- InAg<sub>2</sub>F<sub>5</sub> [Cmcm]: PBEsol conventional cell volume 548.3 Å³, number of formula units Z 4
- La<sub>4</sub>SbAs<sub>3</sub> [Pm-3m]: LDA conventional cell volume (8 atoms) 233.5 Å³
- MoTi<sub>2</sub>S<sub>5</sub>Se [P3m1]: LDA conventional cell volume (9 atoms) 156.3 Å³, volume per atom 17.37 Å³
- Cr<sub>2</sub>ScAs<sub>2</sub> [Pnma]: r2SCAN+rVV10 conventional cell volume (20 atoms) 357.2 Å³